compound	space group	theory	result
CuIrO4	No. 65	SevenNet-l3i5 (machine-learned potential)	unit cell volume 128.9 Å³; number of formula units Z 2; volume per atom 10.74 Å³
K3RbS2	No. 115	AM05	unit cell volume (6 atoms) 206.8 Å³
LiN3	R-3m	PET-MAD-S 1.6 (machine-learned potential)	cell volume V (hexagonal axes) 130.4 Å³; number of formula units Z 3; volume per atom 10.86 Å³
Hg2GeSiAs4	No. 82	B1WC	cell volume V 385.5 Å³; number of formula units Z 2
Zn2Ni3W	No. 123	MS-B86bl	unit cell volume 72.74 Å³; number of atoms in the cell 6; volume per atom 12.12 Å³
CsNaZnS2	C2/c	HSE	conventional cell volume 534.3 Å³; number of atoms in the cell 20
ZnSr3Na3	No. 44	r²SCAN	unit cell volume 571.6 Å³; number of atoms in the cell 14; volume per atom 40.83 Å³
FeY	No. 166	r²SCAN	unit-cell volume (hexagonal axes, Z = 6) 283.2 Å³
InTlZn4Sr2	No. 166	GGA-PBEsol	cell volume (hexagonal axes) 532.0 Å³; number of atoms in the cell 24; volume per atom 22.17 Å³
AlLuO3	No. 161	GGA-PBE	volume of the unit cell (hexagonal axes) 311.9 Å³; number of atoms in the cell 30
Mg2BaCl6	No. 162	r2SCAN+rVV10	cell volume 241.5 Å³; number of atoms in the cell 9
MoWTi2C4	No. 12	r²SCAN	unit-cell volume (16 atoms) 163.5 Å³; volume per atom 10.22 Å³